PBEsol+DMFT run on Co2Au5Si (space group Pbam) finished: theoretical band-gap energy = 0.0 eV
r²SCAN+rVV10 run on ScPS₄(001) slab (space group P1̄), S-terminated, with S and S beneath, from the bulk band edges finished: surface electron affinity (EA) = 4.6 eV
HLE17 run on AgScOSe (space group P4/nmm) (remark: doubtful) finished: hole effective mass (harmonic mean over directions) = 0.676 m0
r²SCAN+SOC run on Zr₂Y₂O₇ (space group Fd3̄m), n-type conduction finished: S at carrier concentration 1e+18 cm⁻³ and T = 900 K = -610 μV K⁻¹, S at carrier concentration 1e+19 cm⁻³ and T = 900 K = -412 μV K⁻¹, S at carrier concentration 1e+20 cm⁻³ and T = 900 K = -222 μV K⁻¹, S at carrier concentration 1e+21 cm⁻³ and T = 900 K = -72 μV K⁻¹
r²SCAN+rVV10 run on Sr₅OSe₄ (space group I4) finished: mh* (ab plane) = 0.72 m0, hole mass parallel to the c-axis = 2.5 m0
DFT-r2SCAN run on Ga₂BaO₄ (space group Cmc2₁) (remark: signs depend on the cell's orientation) finished: piezoelectric coefficient d15 = -1.7 pC/N, piezoelectric coefficient d24 = 0.8 pC/N, piezoelectric coefficient d31 = 0.2 pC/N, piezoelectric coefficient d32 = -5.6 pC/N, piezoelectric coefficient d33 = 8.7 pC/N
DFT-PBEsol run on KPF₆ (space group R3̄), shear strain of +1.8% between the [0001] and [112̄0] directions finished: conduction-band effective mass = 0.62 m0
r²SCAN+U run on FeP₄O₁₂ (space group P2₁) finished: energy separation to the next valence band of the same spin = 0.00 eV
DFT-r2SCAN run on AuLaSr (space group Cmcm) finished: La–Au nearest-neighbor distance = 3.07 Å, Sr–Au nearest-neighbor distance = 3.35 Å
DFT-r2SCAN run on AuPtYLa (space group Amm2) finished: theoretical band gap with SOC = 0.00 eV
DFT-r2SCAN run on Y4PdAl3 (space group P4/mmm) finished: volume per atom = 23 Å3/atom
r²SCAN+rVV10 run on MoS₁.₄₈₇O₀.₅₁₃ (space group R3m), chemically disordered alloy finished: volume per atom = 17 Å3/atom
r²SCAN+U+rVV10 run on MnSrTlBr₅ (space group C2/c) finished: Vzz at the Tl nucleus = 14.5 ×10²¹ V/m², η of the EFG at Tl = 0.30, Vzz at the Sr nucleus = -5.15 ×10²¹ V/m², η of the EFG at Sr = 0.08, Sr NQCC (absolute value) = 37.9 MHz, highest Sr NQR frequency = 6.32 MHz
r²SCAN+U+rVV10 run on MnLi₃Br₆ (space group P2₁/c) finished: average net Bader charge per Li atom = 0.91 e, average net Bader charge per Mn atom = 1.44 e, average net Bader charge per Br atom = -0.69 e
PET-OMat-S (machine-learned potential) run on InBaP (space group P3m1) (remark: without LO-TO splitting) finished: highest-frequency Γ mode without LO–TO splitting = 206 cm-1
r²SCAN+U run on FeNiMgLaO₆ (space group Pc) finished: elastic tensor component C44 = 74.4 GPa, elastic tensor component C55 = 81.9 GPa, elastic tensor component C66 = 76.6 GPa, elastic tensor component C15 = 2.2 GPa, elastic tensor component C25 = -2.6 GPa, elastic tensor component C35 = 6.4 GPa